Simulation summary

1. La₂In₂O₄I₃Br (space group #107): HSE06+D3 calculated smallest direct gap 1.577 eV
2. Zr₂MoN₂ (space group #129): r2SCAN meta-GGA density 7.88 g/cm³, energy above competing phases 1 meV/atom, cohesive energy 6.87 eV/atom, states at Fermi level 0.21 per eV per atom
3. HfMoO₄ (space group #141): r2SCAN+U shear modulus 145 GPa, Young's modulus 371 GPa, Poisson ratio 0.28, density 8.98 g/cm³, hydrostatic bulk modulus 278 GPa, universal anisotropy index 0.85
4. TaNb₂Ni₂Al₇ (space group #8), ε_[010] = +3%, uniaxial: optB86b-vdW density of states within about 0.4 eV of the Fermi level 0.626 states/eV per atom